cubic Laves phase YNi2 (100)/cubic CaS (100) stack | r2SCAN+rVV10 | minimum atom–atom distance between film and substrate: 2.29 Å | interface dipole Δ: 1.62 eV
IrCr2B2 in Immm | DFT-r2SCAN | Vzz at the Cr nucleus: -0.48 ×10²¹ V/m² | asymmetry parameter η of the Cr EFG tensor: 0.75 | absolute value of eQV_zz/h at the chromium nucleus: 1.75 MHz | highest-frequency Cr NQR line: 0.952 MHz | Vzz at the B nucleus: 0.96 ×10²¹ V/m²
Cu3Ag2Ge in R-3m | DFT-PBEsol | minimum optical phonon frequency ω_min at the Γ point (imaginary modes negative): 65.09 cm⁻¹ | e-ph resistivity at 300 K (I ∥ ab): 13.87 micro-ohm cm | phonon-induced electrical resistivity in the c direction at 300 K: 8.951 micro-ohm cm | λ: 0.403 | conduction-electron mean free path at 300 K: 9.726 nm
SiAlZrOxNy glass (Si:Al:Zr = 65:21:14, O:N = 49:51) | r2SCAN+rVV10 (remark: a learned potential made the glass; this method failed its lab check; its conductivities tend to be low) | 600 K thermal conductivity by the Allen-Feldman (AF) method: 1.33 W/mK
Bi2Se2S in R3m, conduction electrons | HSE06 + spin-orbit coupling | thermopower at 300 K for a doping level of 1e+18 cm⁻³: -290 μV K⁻¹ | thermopower at 300 K for a doping level of 1e+19 cm⁻³: -120 μV K⁻¹ | thermopower at 300 K for a doping level of 1e+20 cm⁻³: -44 μV K⁻¹
AgBaB3S6 in Cc | DFT-r2SCAN | C11: 64.6 GPa | C12: 29.3 GPa | C13: 19.5 GPa | C22: 68.6 GPa | C23: 17.3 GPa | C33: 21.2 GPa
ZnBaPF in P4/nmm, Zn(Ba), at the allowed chemical potentials that minimize its formation energy | r2SCAN with HSE06 band edges | midgap formation energy: 2.44 eV
KAuF6 in R-3m | DFT-r2SCAN | mean K Bader volume: 19.0 Å3 | mean Au Bader volume: 11.4 Å3 | mean F Bader volume: 15.1 Å3